Simulation summary

r2SCAN gives Li2NiPdH6 [Fm-3m] a states at the Fermi level per eV per atom of its element (Ni 3d) of 0.29, a states at the Fermi level per eV per atom of its element (Pd 4d) of 0.25 and a states at the Fermi level per eV per atom of its element (H 1s) of 0.077.